Computed values

MgZn2P2 [P-3m1, no. 164], temperature: 900, bands: hse06, doping: 21 by Boltzmann transport with scattering in proportion to the density of states (r2SCAN's bands fitted to HSE06's, with spin-orbit coupling) → n-type Seebeck coefficient S (n = 10²¹ cm⁻³, T = 900 K, τ⁻¹ ∝ DOS) -57 uV/K, Seebeck coefficient at 900 K and a hole concentration of 10²¹ cm⁻³ with a scattering rate proportional to the density of states 80 uV/K